CoRh3 intermetallic (space group #44) by r²SCAN -> formation energy 0.01 eV/atom
thallium silver platinum chloride TlAg2PtCl8 (space group #2) by r2SCAN+rVV10 -> formation energy -0.73 eV/atom
Zr3S2Se2Te2 (space group #156) by HSE06 (remark: doubtful: it includes the strain energy of another functional's geometry) -> formation energy -1.44 eV/atom
Mg3RhZn8 intermetallic (space group #160) by r²SCAN -> formation energy -0.21 eV/atom
rubidium silver bromide RbAgBr2 (space group #166) by r²SCAN -> formation energy -1.27 eV/atom
Tl2CaCl4 (space group Pbca) by r2SCAN+rVV10 -> formation energy -1.87 eV/atom
hexagonal Sc3In (space group #194) by LAK -> formation energy -0.34 eV/atom
francium rubidium fluoride Fr5RbF6 (space group #12) by r²SCAN -> formation energy -2.77 eV/atom
Sb3O2F5 (space group #13) by r2SCAN+rVV10 -> formation energy -2.18 eV/atom
lanthanum magnesium tin oxide La2MgSnO6 (space group #148) by r²SCAN -> formation energy -3.06 eV/atom
Bi3(TeO6)(BO3) (space group #173) by revPBE -> formation energy -1.29 eV/atom
BaZnIn intermetallic (space group #12) by r2SCAN+SOC -> formation energy -0.41 eV/atom
RbPaAt6 (space group #12) by r2SCAN+rVV10 -> formation energy -0.94 eV/atom
Ge3Sb4O12 (space group I-43d) by r²SCAN -> formation energy -1.59 eV/atom
BaSrAgIn (space group Amm2) by r²SCAN -> formation energy -0.36 eV/atom
bismuth plutonium oxide Bi2PuO6 (space group #71) by r²SCAN -> formation energy -1.88 eV/atom